Cs2Te5 in C2/m
functional: PET-OMAD-S (machine-learned potential)
lowest optical phonon frequency at Γ (imaginary shown as negative): 44.77 cm-1
average linear thermal expansion coefficient at 300 K: 32.54 ×10⁻⁶ K⁻¹
Grüneisen parameter at 300 K: 1.553
constant-pressure heat capacity (Cp) at 300 K: 180.32 J/(mol K)
entropy at 298.15 K: 375.27 J/(mol K)